DFT results

Crystal, Space group, Case, Theory, Remark, Result
Be1 Se4 Zn3, "P-43m, no. 215", Nd on the Zn site (NdZn), HSE, 4f levels left out, (-1/+1) thermodynamic transition level above the valence band edge 2.83 eV; (-1/+1) thermodynamic transition level below the conduction band edge 0.16 eV
Ag2 B1 Ga1 Se4, "I-4, no. 82", B vacancy (VB), r2SCAN with HSE06 band edges, further charges may be stable, (0/+1) thermodynamic transition level above the valence band edge 0.29 eV; (0/+1) thermodynamic transition level below the conduction band edge 1.64 eV
RbBSe3, P21/c, B vacancy, HSE, further charges may be stable, (-3/-2) thermodynamic transition level above the valence band edge 2.14 eV; (-3/-2) thermodynamic transition level below the conduction band edge 0.36 eV
Ge3 O4, "P42/mbc, no. 135", "O vacancy (VO), 8g (0.33, 0.83, 0.25)", r2SCAN with HSE06 band edges, further charges may be stable, (+1/+2) thermodynamic transition level above the valence band edge 0.61 eV; (+1/+2) thermodynamic transition level below the conduction band edge 2.56 eV; (0/+1) thermodynamic transition level above the valence band edge 1.11 eV; (0/+1) thermodynamic transition level below the conduction band edge 2.07 eV; (-1/0) thermodynamic transition level above the valence band edge 2.15 eV; (-1/0) thermodynamic transition level below the conduction band edge 1.03 eV
polar orthorhombic hafnium(IV) oxide, "Pca21, no. 29", "C on the O site (CO), 4a position with (x, y, z) = (0.23, 0.96, 0.75)", r2SCAN with HSE06 band edges, -, (-2/-1) thermodynamic transition level above the valence band edge 3.07 eV; (-2/-1) thermodynamic transition level below the conduction band edge 3.01 eV
Bi2 Cu1 K1 S4, "Cmc21, no. 36", "F on the S site (FS), 4a position with (x, y, z) = (0, 0.43, 0.01)", HSE, -, (-3/+1) thermodynamic transition level above the valence band edge 1.32 eV; (-3/+1) thermodynamic transition level below the conduction band edge 0.18 eV
As4 Mg2 Si1 Sn1, "I-4, no. 82", Si vacancy (VSi), HSE, -, (+1/+2) thermodynamic transition level above the valence band edge 0.31 eV; (+1/+2) thermodynamic transition level below the conduction band edge 1.58 eV; (0/+1) thermodynamic transition level above the valence band edge 0.33 eV; (0/+1) thermodynamic transition level below the conduction band edge 1.56 eV; (-2/0) thermodynamic transition level above the valence band edge 1.60 eV; (-2/0) thermodynamic transition level below the conduction band edge 0.30 eV
GeAsSe, Pnna, I on Se's site, DD-RSH-CAM, further charges may be stable, (-1/+1) thermodynamic transition level above the valence band edge 1.80 eV; (-1/+1) thermodynamic transition level below the conduction band edge 0.76 eV
Cd3 Hg1 Se4, "Pmn21, no. 31", "F on the Se site (FSe), Wyck. 4b, frac. coords. 0.25 0.67 0.63", HSE, -, (0/+1) thermodynamic transition level above the valence band edge 1.14 eV; (0/+1) thermodynamic transition level below the conduction band edge 0.00 eV
Ca3Ge2As4, P21/c, "O on As's site, site 4e at 0.0 0.56 0.75", HSE, -, (-1/+1) thermodynamic transition level above the valence band edge 0.66 eV; (-1/+1) thermodynamic transition level below the conduction band edge 0.56 eV
Ge1 O6 Sr1 Te1, "P312, no. 149", Ge vacancy (VGe), r2SCAN with HSE06 band edges, -, (+1/+2) thermodynamic transition level above the valence band edge 0.20 eV; (+1/+2) thermodynamic transition level below the conduction band edge 4.93 eV; (0/+1) thermodynamic transition level above the valence band edge 1.77 eV; (0/+1) thermodynamic transition level below the conduction band edge 3.36 eV; (-1/0) thermodynamic transition level above the valence band edge 2.77 eV; (-1/0) thermodynamic transition level below the conduction band edge 2.36 eV
Br6 Na3 Sm1, "R-3, no. 148", Sm self-interstitial (Sm_i), HSE, 4f levels left out, (-1/0) thermodynamic transition level above the valence band edge 5.35 eV; (-1/0) thermodynamic transition level below the conduction band edge 0.23 eV
a-Si3N4, -, "Br on the N site (BrN), arithmetic mean over sites", HSE, this method failed its lab check in oxides; a learned potential made the glass, (-1/0) thermodynamic transition level above the valence band edge 2.93 eV; (-1/0) thermodynamic transition level below the conduction band edge 1.28 eV; (0/+2) thermodynamic transition level above the valence band edge 2.02 eV; (0/+2) thermodynamic transition level below the conduction band edge 2.19 eV
BaZnF4, Cmc21, interstitial H, HSE, -, (-1/+1) thermodynamic transition level above the valence band edge 4.92 eV; (-1/+1) thermodynamic transition level below the conduction band edge 2.21 eV
3R-LaCuO2, -, Cu self-interstitial (Cu_i), HSE, further charges may be stable, (0/+1) thermodynamic transition level above the valence band edge 2.72 eV; (0/+1) thermodynamic transition level below the conduction band edge 1.14 eV; (-1/0) thermodynamic transition level above the valence band edge 2.87 eV; (-1/0) thermodynamic transition level below the conduction band edge 1.00 eV
silver mercuric iodide (Ag2HgI4), "P-42m, no. 111", Hg vacancy (VHg), HSE, further charges may be stable, (-1/0) thermodynamic transition level above the valence band edge 0.79 eV; (-1/0) thermodynamic transition level below the conduction band edge 1.24 eV; (-2/-1) thermodynamic transition level above the valence band edge 1.05 eV; (-2/-1) thermodynamic transition level below the conduction band edge 0.98 eV
C2 Li1 O2, "C2/m, no. 12", "N on the O site (NO), Wyckoff position 4h (0, 0.26, 0.5)", r2SCAN with HSE06 band edges, -, (-1/0) thermodynamic transition level above the valence band edge 2.65 eV; (-1/0) thermodynamic transition level below the conduction band edge 1.05 eV
alpha-gallium(III) phosphate, "P3121, no. 152", "N on the O site (NO), on the 6c site with fractional coordinates (0.13, 0.73, 0.8)", r2SCAN with HSE06 band edges, -, (0/+1) thermodynamic transition level above the valence band edge 1.43 eV; (0/+1) thermodynamic transition level below the conduction band edge 5.25 eV; (-1/0) thermodynamic transition level above the valence band edge 3.32 eV; (-1/0) thermodynamic transition level below the conduction band edge 3.37 eV
gallium mononitride (GaN), -, pair made of Mg on the Ga site and a Ga vacancy (MgGa–VGa), r²SCAN, Mg_Ga–v_Ga can rearrange into a lower defect, (-2/-1) thermodynamic transition level above the valence band edge 1.25 eV; (-3/-2) thermodynamic transition level above the valence band edge 1.69 eV
Nd1 O6 Sr2 Ta1, "P21/c, no. 14", Li on the Sr site (LiSr), HSE, 4f levels left out, (-1/+1) thermodynamic transition level above the valence band edge 0.90 eV; (-1/+1) thermodynamic transition level below the conduction band edge 4.38 eV
Dy2 O1 S2, "P21/c, no. 14", antisite S on the O sublattice (SO), DD-RSH-CAM, 4f levels left out, (0/+2) thermodynamic transition level above the valence band edge 0.95 eV; (0/+2) thermodynamic transition level below the conduction band edge 3.01 eV
Ca1 Cu2 S2, "P-3m1, no. 164", Tb on the Ca site (TbCa), HSE, further charges may be stable; 4f levels left out, (0/+1) thermodynamic transition level above the valence band edge 2.40 eV; (0/+1) thermodynamic transition level below the conduction band edge 0.02 eV
Ba2Si3O8, P21, "As on Si's site, site 2a at 0.15 0.02 0.39", r2SCAN with HSE06 band edges, -, (-1/+1) thermodynamic transition level above the valence band edge 3.59 eV; (-1/+1) thermodynamic transition level below the conduction band edge 2.69 eV
T2-MgAl2C2, "P-3m1, no. 164", C vacancy (VC), HSE, -, (+1/+2) thermodynamic transition level above the valence band edge 1.70 eV; (+1/+2) thermodynamic transition level below the conduction band edge 0.79 eV; (0/+1) thermodynamic transition level above the valence band edge 1.88 eV; (0/+1) thermodynamic transition level below the conduction band edge 0.61 eV; (-1/0) thermodynamic transition level above the valence band edge 2.10 eV; (-1/0) thermodynamic transition level below the conduction band edge 0.39 eV
In2 O9 Sc4, "P-3c1, no. 165", "Mg on the Sc site (MgSc), Wyckoff 4d, x = 1/3, y = 2/3, z = 0.31", r2SCAN with HSE06 band edges, further charges may be stable, (-1/0) thermodynamic transition level above the valence band edge 0.94 eV; (-1/0) thermodynamic transition level below the conduction band edge 4.49 eV
CaSc2S4, Pnma, interstitial S, r2SCAN with HSE06 band edges, further charges may be stable, (-2/0) thermodynamic transition level above the valence band edge 1.96 eV; (-2/0) thermodynamic transition level below the conduction band edge 0.31 eV
divanadium pentoxide (V2O5), "Cmcm, no. 63", Mo on the vanadium site (Mo_V), HSE, -, (0/+1) thermodynamic transition level above the valence band edge 2.88 eV; (0/+1) thermodynamic transition level below the conduction band edge 0.82 eV
Be5 Se2 Te3, "I-4m2, no. 119", H at an interstitial site (H_i), DD-RSH-CAM, -, (-1/+1) thermodynamic transition level above the valence band edge 1.11 eV; (-1/+1) thermodynamic transition level below the conduction band edge 1.85 eV
hafnium zirconate (HfZrO4), "Pc, no. 7", "La on the Hf site (LaHf), ordered arrangement of the alloy atoms", HSE, the host may rearrange around La_Hf(+1), (0/+1) thermodynamic transition level above the valence band edge 0.60 eV; (0/+1) thermodynamic transition level below the conduction band edge 4.99 eV
Bi1 S3 Sc1, "P21/m, no. 11", Fe on the Sc site (FeSc), r2SCAN+rVV10 with HSE06 band edges, -, (0/+1) thermodynamic transition level above the valence band edge 0.12 eV; (0/+1) thermodynamic transition level below the conduction band edge 1.70 eV; (-1/0) thermodynamic transition level above the valence band edge 0.91 eV; (-1/0) thermodynamic transition level below the conduction band edge 0.90 eV
Zn7P10, Fdd2, "S on P's site, site 16b at 0.08 0.25 0.21", r2SCAN with HSE06 band edges, further charges may be stable, (0/+1) thermodynamic transition level above the valence band edge 2.10 eV; (0/+1) thermodynamic transition level below the conduction band edge 0.02 eV
In1 Mg2 N4 P1, "Pmn21, no. 31", "antisite In on the N sublattice (InN), Wyck. 4b, frac. coords. 0.21 0.82 0.1", HSE, further charges may be stable, (+3/+4) thermodynamic transition level above the valence band edge 1.15 eV; (+3/+4) thermodynamic transition level below the conduction band edge 2.06 eV; (+2/+3) thermodynamic transition level above the valence band edge 1.29 eV; (+2/+3) thermodynamic transition level below the conduction band edge 1.92 eV; (+1/+2) thermodynamic transition level above the valence band edge 2.31 eV; (+1/+2) thermodynamic transition level below the conduction band edge 0.91 eV